Computed values

[DFT-r2SCAN] IrP₂ [P2₁/c]: volume of the unit cell (12 atoms) = 183.4 Å³, volume per atom = 15.28 Å³
[rev-vdW-DF2] Zr2TiS4Se2 [Cm]: cell volume V (Z = 2) = 398.9 Å³, volume per atom = 22.16 Å³
[DFT-HSE06] Mg₅SSeTe₃ [R3m]: unit cell volume (hexagonal axes) = 894.6 Å³, number of formula units Z = 3, volume per atom = 29.82 Å³
[DFT-r2SCAN] NaCa2Lu2AsS4 [C2/m]: volume of the unit cell (20 atoms) = 449.6 Å³
[SevenNet-l3i5 (machine-learned potential)] Sn₄GeSeTe₄ [R3m]: unit cell volume (hexagonal axes) = 938.1 Å³, number of formula units Z = 3
[PET-MAD-S 1.6 (machine-learned potential)] hexagonal Co2Ge [P63/mmc]: volume of the unit cell = 66.83 Å³, number of formula units Z = 2
[DFT-PBEsol] Mg2CdZn3O6 [R3]: unit cell volume (hexagonal axes) = 447.7 Å³, number of atoms in the cell = 36
[TM] TiMnIrSn [F-43m]: unit cell volume = 236.1 Å³, number of formula units Z = 4, volume per atom = 14.75 Å³
[PET-OMAD-S (machine-learned potential)] tetragonal WO₃ [P4/ncc]: unit cell volume (16 atoms) = 218.8 Å³, volume per atom = 13.68 Å³
[PW91] ZrSiO₄ [Cmmm]: unit-cell volume = 126.0 Å³, number of formula units Z = 2
[DFT-r2SCAN] ZnP₂O₆ [C2]: unit cell volume (Z = 2) = 302.6 Å³
[DFT (LDA)] ordered Mg₀.₅Cd₀.₅Te [P-4m2]: unit cell volume = 131.2 Å³, number of atoms in the cell = 4, volume per atom = 32.79 Å³
[PET-MAD-S 1.6 (machine-learned potential)] SnPb₃Te₃S [Cm]: volume of the unit cell (32 atoms) = 1053 Å³, volume per atom = 32.91 Å³
[DFT-r2SCAN] PtAsP [P2₁3]: unit cell volume (12 atoms) = 201.8 Å³, volume per atom = 16.82 Å³
[DFT-r2SCAN] InBe4Au3 [R3]: volume of the unit cell (hexagonal axes, Z = 3) = 325.8 Å³, volume per atom = 13.57 Å³
[DFT-PBEsol] Y4SbP3 [Pm-3m]: volume of the unit cell = 189.9 Å³, number of atoms in the cell = 8
[DFT-r2SCAN] Hf₂In₄GeO₁₂ [P1]: unit cell volume = 226.8 Å³, number of formula units Z = 1
[WC] Au₃Na₂CsSb₂ [R-3m]: unit cell volume (hexagonal axes, 24 atoms) = 662.6 Å³
[GFN1-xTB (tight binding)] NbS₂ [P6₃/mmc] (remark: doubtful: it relaxed to a cell whose proportions differ from the given one's by over 8%): volume of the conventional unit cell (12 atoms) = 185.4 Å³
[MACE-MPA-0 (machine-learned potential)] RhAsS [Pmn2₁]: cell volume V (6 atoms) = 103.5 Å³
[r²SCAN+rVV10] TaSnCu₂Te₅ [P2₁/m]: volume of the unit cell = 975.2 Å³, number of atoms in the cell = 36
[SevenNet-0 (machine-learned potential)] Nb₂ZrSnO₈ [Pmm2]: cell volume = 143.4 Å³, number of formula units Z = 1
[rev-vdW-DF2] CdSn3S4 [P4mm]: conventional cell volume = 198.3 Å³, number of atoms in the cell = 8
[r²SCAN+U] Cu₇Ba₅K₇O₁₂ [Cm]: cell volume V = 1218 Å³, number of atoms in the cell = 62, volume per atom = 19.64 Å³
[DFT-r2SCAN] Sc₂Lu₃Ge₃ [P6₃/mcm]: volume of the conventional unit cell (Z = 2) = 345.0 Å³
[DFT-r2SCAN] Pu₂NaF₆ [I4/mmm]: volume of the conventional unit cell (Z = 2) = 276.3 Å³
[r²SCAN+rVV10] AlNaTe₂ [Pna2₁]: conventional cell volume = 504.8 Å³, number of atoms in the cell = 16
[DFT-r2SCAN] WMoN [Imma]: cell volume V (Z = 4) = 145.5 Å³, volume per atom = 12.13 Å³
[PET-MAD-S 1.6 (machine-learned potential)] Ti4GaSn [P-6m2]: volume of the unit cell (6 atoms) = 102.9 Å³
[DFT-r2SCAN] alpha-V₂O₅: cell volume = 178.4 Å³, number of atoms in the cell = 14, volume per atom = 12.74 Å³
[DFT-r2SCAN] Yb₂OF₂ [P-3m1]: cell volume (5 atoms) = 69.90 Å³, volume per atom = 13.98 Å³
[DFT-PBEsol] VTiN [Cmmm]: unit-cell volume (12 atoms) = 134.2 Å³